Q: What does r2SCAN+rVV10 give for the aluminum(111) [Fm-3m]/barium fluoride (111) [Fm-3m] interface (remark: this method failed a lab check: work of separation)?
A: The interface separation energy is 0.455 J/m².